First-principles data

[r2SCAN with HSE06's shift] non-crystalline 85ZrO2·15HfO2 (remark: a learned potential made the glass): calculated band gap energy by the Tauc method = 5.104 eV, index of refraction at 633 nm = 2.180
[DFT (r2SCAN)] MgAu2Zn3 [Immm]: ρλ along the worst axis = 13.7 ×10⁻¹⁶ Ω m²